Q: What does r²SCAN+rVV10 give for Hf3SnO8 (Immm) (remark: doubtful: it includes the strain energy of another functional's geometry)?
A: The excess enthalpy over a mechanical mixture of P42/mnm SnO2 and P42/mnm HfO2 is 15.29 meV per atom.